First-principles data

According to DFT (r2SCAN), orthorhombic niobium dioxyfluoride (NbO₂F) in P2₁2₁2₁ has a DOS effective mass md* of the conduction band of 2.7 m₀, a 300 K effective density of conduction-band states NC of 1.1e+20 cm^-3, a spacing of the two lowest CBs of 0.00 eV, an effective mass (holes) of 6.2 m₀, a hole density-of-states effective mass of 9.9 m₀ and a VB effective density of states at room temperature of 7.8e+20 cm^-3. According to r²SCAN+rVV10, orthorhombic Cs₂Pt₃S₄ in Fmmm has a DOS effective mass md* of the conduction band of 3.6 m₀, a 300 K effective density of conduction-band states NC of 1.7e+20 cm^-3, a spacing of the two lowest CBs of 0.14 eV, an effective mass (holes) of 1.5 m₀, a hole density-of-states effective mass of 1.4 m₀ and a VB effective density of states at room temperature of 4.2e+19 cm^-3. According to r²SCAN+U, K3NiPd3O8 in C2/m has a DOS effective mass md* of the conduction band of 6.8 m₀, a 300 K effective density of conduction-band states NC of 4.5e+20 cm^-3, a gap to the next-higher conduction band in the same spin channel of 0.00 eV, an effective mass (holes) of 17 m₀, a hole density-of-states effective mass of 12 m₀ and a VB effective density of states at room temperature of 1e+21 cm^-3. According to DFT (r2SCAN), monoclinic lanthanum calcium borate (CaLa₂B₁₀O₁₉) in C2 has a DOS effective mass md* of the conduction band of 43 m₀, a 300 K effective density of conduction-band states NC of 7.2e+21 cm^-3, a spacing of the two lowest CBs of 0.01 eV, an effective mass (holes) of 40 m₀, a hole density-of-states effective mass of 16 m₀ and a VB effective density of states at room temperature of 1.6e+21 cm^-3. According to DFT (r2SCAN), monoclinic K₂O₄TbTm in P2/m has a DOS effective mass md* of the conduction band of 0.83 m₀, a 300 K effective density of conduction-band states NC of 1.9e+19 cm^-3 and a spacing of the two lowest CBs of 0.08 eV. According to DFT (r2SCAN), CaZr4(PO4)6 in R-3 has a DOS effective mass md* of the conduction band of 12 m₀, a 300 K effective density of conduction-band states NC of 1e+21 cm^-3, a spacing of the two lowest CBs of 0.04 eV, an effective mass (holes) of 6.0 m₀, a hole density-of-states effective mass of 5.9 m₀ and a VB effective density of states at room temperature of 3.6e+20 cm^-3. According to DFT (r2SCAN), Cr5Ga in Cmmm has a DOS effective mass md* of the conduction band of 1.3 m₀, a 300 K effective density of conduction-band states NC of 3.6e+19 cm^-3, a gap to the next-higher conduction band in the same spin channel of 0.26 eV, an effective mass (holes) of 1.0 m₀, a hole density-of-states effective mass of 2.1 m₀ and a VB effective density of states at room temperature of 7.9e+19 cm^-3. At the DFT (r2SCAN) level, cubic langbeinite Cd₂O₁₂Rb₂S₃ shows a DOS effective mass md* of the conduction band of 0.52 m₀, a 300 K effective density of conduction-band states NC of 9.5e+18 cm^-3, a spacing of the two lowest CBs of 1.07 eV, an effective mass (holes) of 26 m₀, a hole density-of-states effective mass of 20 m₀ and a VB effective density of states at room temperature of 2.2e+21 cm^-3. At the r²SCAN+rVV10 level, MoAt3 in P63/mcm shows a DOS effective mass md* of the conduction band of 1.3 m₀, a 300 K effective density of conduction-band states NC of 3.7e+19 cm^-3, a gap to the next-higher conduction band in the same spin channel of 0.00 eV, an effective mass (holes) of 2.0 m₀, a hole density-of-states effective mass of 5.4 m₀ and a VB effective density of states at room temperature of 3.2e+20 cm^-3. According to DFT (r2SCAN), tetragonal tristrontium silicate (Sr₃SiO₅) in I4/mcm has a DOS effective mass md* of the conduction band of 0.46 m₀, a 300 K effective density of conduction-band states NC of 7.8e+18 cm^-3, a spacing of the two lowest CBs of 0.75 eV, an effective mass (holes) of 1.9 m₀, a hole density-of-states effective mass of 8.9 m₀ and a VB effective density of states at room temperature of 6.7e+20 cm^-3. According to r²SCAN+rVV10, triclinic GeCPH₆Cl₃ in P1 has a DOS effective mass md* of the conduction band of 1.5 m₀, a 300 K effective density of conduction-band states NC of 4.4e+19 cm^-3, a spacing of the two lowest CBs of 0.08 eV, an effective mass (holes) of 0.97 m₀, a hole density-of-states effective mass of 1.0 m₀ and a VB effective density of states at room temperature of 2.6e+19 cm^-3. At the r²SCAN+U level, triclinic calcium manganese pyrophosphate (CaMnP₂O₇) in P1̄ shows a DOS effective mass md* of the conduction band of 0.52 m₀, a 300 K effective density of conduction-band states NC of 9.4e+18 cm^-3, a gap to the next-higher conduction band in the same spin channel of 0.45 eV, an effective mass (holes) of 44 m₀, a hole density-of-states effective mass of 18 m₀ and a VB effective density of states at room temperature of 1.9e+21 cm^-3. According to DFT (r2SCAN), orthorhombic KPaPdS₃ in Cmcm has a DOS effective mass md* of the conduction band of 17 m₀, a 300 K effective density of conduction-band states NC of 1.8e+21 cm^-3, a spacing of the two lowest CBs of 0.00 eV, an effective mass (holes) of 1.8 m₀, a hole density-of-states effective mass of 3.2 m₀ and a VB effective density of states at room temperature of 1.4e+20 cm^-3. According to DFT (r2SCAN), trigonal LaNb₇O₁₉ in P321 has a DOS effective mass md* of the conduction band of 5.7 m₀, a 300 K effective density of conduction-band states NC of 3.4e+20 cm^-3, a spacing of the two lowest CBs of 0.17 eV, an effective mass (holes) of 2.8 m₀, a hole density-of-states effective mass of 4.3 m₀ and a VB effective density of states at room temperature of 2.2e+20 cm^-3. At the r²SCAN+rVV10 level, monoclinic C₁₂H₂₀N₂O in P2₁ shows a DOS effective mass md* of the conduction band of 7.5 m₀, a 300 K effective density of conduction-band states NC of 5.2e+20 cm^-3, a spacing of the two lowest CBs of 0.07 eV, an effective mass (holes) of 9.4 m₀, a hole density-of-states effective mass of 6.3 m₀ and a VB effective density of states at room temperature of 4e+20 cm^-3. According to r²SCAN+rVV10, monoclinic C₃H₄F₃NO in P2₁/c has a DOS effective mass md* of the conduction band of 6.9 m₀, a 300 K effective density of conduction-band states NC of 4.5e+20 cm^-3, a spacing of the two lowest CBs of 0.00 eV, an effective mass (holes) of 4.1 m₀, a hole density-of-states effective mass of 6.8 m₀ and a VB effective density of states at room temperature of 4.5e+20 cm^-3. At the r²SCAN+U level, CoCrO4H2 in P-3m1 shows a DOS effective mass md* of the conduction band of 9.6 m₀, a 300 K effective density of conduction-band states NC of 7.4e+20 cm^-3, a gap to the next-higher conduction band in the same spin channel of 0.00 eV, an effective mass (holes) of 7.3 m₀, a hole density-of-states effective mass of 10 m₀ and a VB effective density of states at room temperature of 8.1e+20 cm^-3. At the r²SCAN+rVV10 level, monoclinic CaCl₆Ir in C2/m shows a DOS effective mass md* of the conduction band of 10 m₀, a 300 K effective density of conduction-band states NC of 8.1e+20 cm^-3, a gap to the next-higher conduction band in the same spin channel of 1.82 eV, an effective mass (holes) of 17 m₀, a hole density-of-states effective mass of 9.5 m₀ and a VB effective density of states at room temperature of 7.3e+20 cm^-3. According to r²SCAN+rVV10, CsTlB2Cl8 in R-3 has a DOS effective mass md* of the conduction band of 1.1 m₀, a 300 K effective density of conduction-band states NC of 2.8e+19 cm^-3, a spacing of the two lowest CBs of 0.27 eV, an effective mass (holes) of 4.9 m₀, a hole density-of-states effective mass of 10 m₀ and a VB effective density of states at room temperature of 8.2e+20 cm^-3. At the DFT (r2SCAN) level, cubic silver hexafluoroantimonate (AgSbF₆) in Ia3̄ shows a DOS effective mass md* of the conduction band of 0.55 m₀, a 300 K effective density of conduction-band states NC of 1e+19 cm^-3, a spacing of the two lowest CBs of 2.12 eV, an effective mass (holes) of 11 m₀, a hole density-of-states effective mass of 21 m₀ and a VB effective density of states at room temperature of 2.5e+21 cm^-3. At the r²SCAN+rVV10 level, monoclinic K₂PaSe₆Y₂ in C2/m shows a DOS effective mass md* of the conduction band of 2.3 m₀, a 300 K effective density of conduction-band states NC of 8.7e+19 cm^-3, a gap to the next-higher conduction band in the same spin channel of 0.01 eV, an absolute energy difference between the majority- and minority-spin conduction band edges of 0.10 eV, a hole density-of-states effective mass of 14 m₀ and a VB effective density of states at room temperature of 1.3e+21 cm^-3. At the r²SCAN+rVV10 level, tetragonal Br₄I₂Rb₂Te in I4/m shows a DOS effective mass md* of the conduction band of 1.4 m₀, a 300 K effective density of conduction-band states NC of 4e+19 cm^-3, a spacing of the two lowest CBs of 0.87 eV, an effective mass (holes) of 1.2 m₀, a hole density-of-states effective mass of 1.4 m₀ and a VB effective density of states at room temperature of 4.1e+19 cm^-3. According to r²SCAN+rVV10, triclinic C₂₆H₂₀Mn₂N₄O₁₂P₂ in P1̄ has a DOS effective mass md* of the conduction band of 4.2 m₀, a 300 K effective density of conduction-band states NC of 2.1e+20 cm^-3, a gap to the next-higher conduction band in the same spin channel of 0.29 eV, a hole density-of-states effective mass of 20 m₀, a VB effective density of states at room temperature of 2.3e+21 cm^-3 and a valence-band separation Ev1 − Ev2 within the VBM spin channel of 0.25 eV. At the r²SCAN+U level, Ca2Fe3Sb(PO4)6 in R3 shows a DOS effective mass md* of the conduction band of 21 m₀, a 300 K effective density of conduction-band states NC of 2.4e+21 cm^-3, a gap to the next-higher conduction band in the same spin channel of 0.00 eV, an absolute energy difference between the majority- and minority-spin conduction band edges of 0.10 eV, an effective mass (holes) of 2.6 m₀ and a hole density-of-states effective mass of 2.3 m₀.